TlBiMnCl6 in P-31c by r2SCAN+U+rVV10 → m_e* 1.40 m0
Zn3HgSSe3 in Cm, under biaxial strain of +2.4% in the (001) plane, other dimensions fixed by DFT (r2SCAN) → m_e* 0.09 m0
SnSrGeO5 in C2/c by DFT (r2SCAN) → m_e* 0.36 m0
Zn2MnNpO6 in R-3 by r2SCAN+U → m_e* 3.20 m0
BiLaO3 in Pnma by DFT (r2SCAN) → m_e* 1.30 m0
C4H8N10O8 in P-1, under biaxial strain of +3% in the (001) plane, other dimensions fixed by rVV10 (remark: doubtful) → m_e* 5.95 m0
CuK4TlO2S in P4/mmm by HISS+SOC → m_e* 0.46 m0
Ru2TiSr6O12 in C2/m by DFT (r2SCAN) → m_e* 1.10 m0
RhNiRbF6 in P312 by r2SCAN+U → m_e* 19.00 m0
GaSrSbO5 in C2/c by DFT (r2SCAN) → m_e* 0.35 m0
BPSe4 in P222 by r2SCAN+rVV10 → m_e* 1.40 m0
VCdCuO4 in Cmcm by DFT (r2SCAN) → m_e* 7.70 m0
ZrLiKSe3 in P21/m by r2SCAN+rVV10 → m_e* 0.88 m0
RuGa2BiO8 in Cmmm by DFT (r2SCAN) → m_e* 5.70 m0
Sc2CaS4 in Pnma by DFT (r2SCAN) → m_e* 0.70 m0
LaMnInS3 in Pnma by DFT (r2SCAN) → m_e* 2.60 m0